crystal  symmetry  functional  remark  result
Zr<sub>2</sub>W<sub>2</sub>C<sub>3</sub>  C2/m, no. 12  r²SCAN  metallic, and in good metals electrons carry most of the heat  bulk over shear modulus 1.82; longitudinal sound speed 6.20 km/s; transverse sound speed 3.49 km/s; mean sound speed 3.89 km/s; Debye temperature 490 K; minimum lattice thermal conductivity 1.3 W/(m K)
Ba<sub>2</sub>YCr<sub>3</sub>O<sub>7</sub>  Pmmm, no. 47  r²SCAN+U shifted to the HSE06 gap  -  computed onset above band gap 0.41 eV; onset of direct absorption at 10 per μm 2.01 eV; efficiency of an ideal solar cell 0.5 μm thick by direct absorption 18.2 %
Ba<sub>2</sub>IrF<sub>8</sub>  C2/m, no. 12  HSE  -  electronic permittivity 2.27; refractive index 1.51; birefringence 0.060; reflectance below the gap 0.041; electronic polarisability 14.2 Å³ per formula unit
Rb<sub>2</sub>KNpCl<sub>8</sub>  P2/m, no. 10  HSE  -  computed band gap 2.0 eV